We ran r2SCAN on SnIr2P (P21/c, no. 14) and found that its electrons per atom (filled shells, Ir 5d) is 8.0, its band centre from the Fermi level (filled shells, Ir 5d) is -3.64 eV, its electrons per atom (filled shells, Sn 5s) is 1.4, its band centre from the Fermi level (filled shells, Sn 5s) is -8.28 eV, its electrons per atom (filled shells, Sn 5p) is 2.6 and its band centre from the Fermi level (filled shells, Sn 5p) is -4.17 eV.

We ran PBEsol on In4N2PAs (Amm2) and found that its formation energy is 0.04 eV per atom.